{"formula": "BaGa4C5", "sg": "Cmcm", "xc": "r²SCAN+rVV10", "magnetic moment per atom [μ_B/atom]": 0.0}
{"formula": "tetragonal MnAg9Au2", "sg": "P4/mmm, tetragonal", "case": "in the MnPd9Au2 lattice", "xc": "GGA-PBEsol", "magnetic moment per atom [μ_B/atom]": 0.3}
{"formula": "orthorhombic V6AuAl5", "sg": "Immm, orthorhombic", "xc": "r2SCAN meta-GGA", "magnetic moment per atom [μ_B/atom]": 0.0}
{"formula": "orthorhombic Na2ZnF4", "sg": "Pbam, orthorhombic", "xc": "HSE06 hybrid DFT", "magnetic moment per atom [μ_B/atom]": 0.0}
{"formula": "CsAg2CeCl6", "sg": "R3", "case": "on the lattice of CsNa2CeCl6", "xc": "MGGAC", "magnetic moment per atom [μ_B/atom]": 0.1}
{"formula": "Tm3CdN", "sg": "Pm-3m", "xc": "r2SCAN meta-GGA", "remark": "4f moments left out", "magnetic moment per atom [μ_B/atom]": 0.0}
{"formula": "orthorhombic Zr3Bi2", "sg": "Pnma, orthorhombic", "xc": "r²SCAN+rVV10", "magnetic moment per atom [μ_B/atom]": 0.0}
{"formula": "AuCu3-type LaPb3", "xc": "r2SCAN meta-GGA", "magnetic moment per atom [μ_B/atom]": 0.0}
{"formula": "FeNi2Pt", "sg": "I-4m2", "xc": "r2SCAN meta-GGA", "magnetic moment per atom [μ_B/atom]": 1.2}
{"formula": "monoclinic MgMo2O7", "sg": "C2/c, monoclinic", "xc": "r²SCAN+U", "magnetic moment per atom [μ_B/atom]": 0.0}
{"formula": "rhombohedral GaCrV3Se8", "sg": "R3m, rhombohedral", "xc": "r2SCAN meta-GGA", "magnetic moment per atom [μ_B/atom]": 0.6}
{"formula": "monoclinic Mn2Fe5Ni3", "sg": "P2/m, monoclinic", "xc": "GGA-PBEsol", "remark": "doubtful", "magnetic moment per atom [μ_B/atom]": 0.9}
{"formula": "tetragonal KAc2RuO5", "sg": "P4/mbm, tetragonal", "xc": "r2SCAN meta-GGA", "magnetic moment per atom [μ_B/atom]": 0.0}
{"formula": "Fe7Ir", "sg": "P4/mmm", "xc": "GGA-PBEsol", "magnetic moment per atom [μ_B/atom]": 2.2}
{"formula": "orthorhombic TaVRhPt", "sg": "Pmmm, orthorhombic", "xc": "r2SCAN meta-GGA", "magnetic moment per atom [μ_B/atom]": 0.0}
{"formula": "orthorhombic Sr2BeUS5", "sg": "Cmc2_1, orthorhombic", "xc": "r2SCAN meta-GGA", "magnetic moment per atom [μ_B/atom]": 0.0}
{"formula": "cubic TiTcNiAl", "sg": "F-43m, cubic", "case": "in the TiTcPtAl lattice", "xc": "GGA-PBEsol", "magnetic moment per atom [μ_B/atom]": 0.0}
{"formula": "Lu3ScO6", "sg": "C2/m", "xc": "r2SCAN meta-GGA", "magnetic moment per atom [μ_B/atom]": 0.0}
{"formula": "monoclinic Y5Ni2", "sg": "C2/c, monoclinic", "xc": "r2SCAN meta-GGA", "magnetic moment per atom [μ_B/atom]": 0.0}
{"formula": "orthorhombic CaW2O6", "sg": "Pmn2_1, orthorhombic", "xc": "r2SCAN meta-GGA", "magnetic moment per atom [μ_B/atom]": 0.0}
{"formula": "monoclinic RbV5Se8", "sg": "C2/m, monoclinic", "xc": "r2SCAN meta-GGA", "magnetic moment per atom [μ_B/atom]": 0.7}
{"formula": "KCaNpCl6", "sg": "P-31c", "xc": "r²SCAN+rVV10", "magnetic moment per atom [μ_B/atom]": 0.0}
{"formula": "monoclinic Mg31Ru32AlP32", "sg": "Cm, monoclinic", "xc": "r2SCAN meta-GGA", "magnetic moment per atom [μ_B/atom]": 0.0}
{"formula": "Cr2CoC", "sg": "Pnma", "xc": "r2SCAN meta-GGA", "magnetic moment per atom [μ_B/atom]": 0.0}